Calculated properties

* NbTaCSe2 (space group P3m1): r2SCAN+rVV10 modulus of rigidity 48.6 GPa, Young's modulus 119 GPa, Poisson ratio (ν) 0.22, volumetric mass density 8.51 g/cm³, bulk modulus under hydrostatic loading 56.5 GPa, universal anisotropy index A^U 4.8
* A15 IrNb3, Hf_{Ir} center, sublattice concentration 1/8: HSE06 hybrid DFT electronic DOS in a window of about ±0.4 eV centered on the Fermi energy 0.536 states/eV per atom